compound	symmetry	method	minimum first-shell coordination distance d_min of Ge [Å]	largest Ge–ligand distance in the first coordination shell [Å]
Sn3Ge7Si2	Cm	DFT (r2SCAN)	2.400	2.658